First-principles data

SevenNet-l3i5 (machine-learned potential) run on SnGe4Si (Cm) finished: cell volume V = 297.7 Å³, number of formula units Z = 2
SOGGA11 run on Ag8Pb (I4/mmm) finished: cell volume V = 354.4 Å³, number of formula units Z = 2, volume per atom = 19.69 Å³
r2SCAN run on Hf3Zr2As2 (C2/m) finished: cell volume V = 282.4 Å³, number of formula units Z = 2
r²SCAN+D3(BJ) run on LaOAt (P4/nmm) finished: cell volume V = 166.7 Å³, number of formula units Z = 2, volume per atom = 27.78 Å³
PBEsol run on CdSeTeZn (R3m) finished: cell volume V (hexagonal axes) = 336.6 Å³, number of formula units Z = 3
revPBE run on Sn (Ia-3) finished: cell volume V = 553.8 Å³, number of atoms in the cell = 16
PBEsol run on VSiO4 (I41md) finished: cell volume V (24 atoms) = 210.0 Å³, volume per atom = 8.749 Å³
PBEsol run on InNaO (P4/mmm) finished: cell volume V (Z = 1) = 49.77 Å³
SevenNet-0 (machine-learned potential) run on ordered InTe0.5S0.5 (Pmn21) finished: cell volume V (8 atoms) = 229.5 Å³
r²SCAN+rVV10 run on ordered Sc0.125In0.875N (P3m1) finished: cell volume V = 245.0 Å³, number of atoms in the cell = 16
r2SCAN run on BaHfNbO6Pb (F-43m) finished: cell volume V (40 atoms) = 555.6 Å³, volume per atom = 13.89 Å³
PET-OMat-S (machine-learned potential) run on K3NbSeTe3 (R3m) finished: cell volume V (hexagonal axes) = 939.7 Å³, number of atoms in the cell = 24